At the DFT (LDA) level, fluorite-type PtGa2 (Fm-3m) shows a conventional cell volume of 201.9 Å³ and a number of atoms in the cell of 12.

At the Stillinger-Weber (force field) level, Cd7S4Te3 (R3m) shows a conventional cell volume (hexagonal axes, Z = 3) of 1195 Å³ and a volume per atom of 28.45 Å³.

According to r2SCANh, ZnTe (F-43m) has a conventional cell volume (Z = 4) of 228.6 Å³.

According to DFT-PBE, Cs4PtTl4 (P-43m, cubic) has a conventional cell volume (9 atoms) of 500.8 Å³.

According to DFT-PBEsol, Ag2S (Cmcm) has a conventional cell volume (12 atoms) of 232.6 Å³ and a volume per atom of 19.38 Å³.

According to rVV10, TiBr2I (Ama2) has a conventional cell volume of 488.7 Å³, a number of formula units Z of 4 and a volume per atom of 30.55 Å³.

At the hybrid DFT (HSE06) level, Ga2PSb (Pmc2_1, orthorhombic) shows a conventional cell volume of 194.5 Å³, a number of formula units Z of 2 and a volume per atom of 24.31 Å³.

At the DFT (r2SCAN) level, Fe2Ni3Pt2 (C2/m, monoclinic) shows a conventional cell volume of 174.9 Å³ and a number of atoms in the cell of 14.